First-principles data

According to SevenNet-0 (machine-learned potential), TiPt4Au4 in Cm has a transverse speed of sound in a polycrystal of 1.203 km/s and an elastic Debye temperature of 159.8 K. At the PET-OMat-S (machine-learned potential) level, Zn3Ga3Sb2AsS3 in Cm shows a transverse speed of sound in a polycrystal of 2.582 km/s and an elastic Debye temperature of 295.1 K.